{"formula": "B3 zinc monoxide", "case": "temperature: 300", "xc": "Boltzmann equation in r2SCAN", "r2SCAN direction-averaged lattice thermal conductivity κL at 300 K [W/m-K]": 53.0, "smallest eigenvalue of the κL tensor at 300 K (r2SCAN-BTE) [W/m-K]": 53.03, "κph anisotropy ratio (max/min, 300 K, r2SCAN-BTE)": 1.00, "mean relative phonon linewidth at 300 K (BTE, r2SCAN) [%]": 0.72, "relative coherence contribution to the lattice thermal conductivity at 300 K (BTE, r2SCAN) [%]": 0.50, "measured": "ZnO (P63mc): thermal conductivity 0.6 W/(cm K)"}